First-principles data

Al5 Gd3 O12 (space group #230), U: 5, valence: 3
functional: r²SCAN+U, with Gd³⁺ and U = 5 eV
energy position of the topmost occupied 4f state from r²SCAN+U: -4.2 eV
bottom of the unoccupied 4f states (r2SCAN+U): 7.4 eV